Q: What does r2SCAN with HSE06 band edges give for the point defect Mg$_{Al}$ in CdAl$_4$As$_4$Se [#160] (site at 0 0 0.59, multiplicity 3, Wyckoff letter a) (remark: further charges may be stable)?
A: The (0/−1) charge transition level above the VBM is 0.23 eV and the (0/−1) charge transition level below the CBM is 2.01 eV.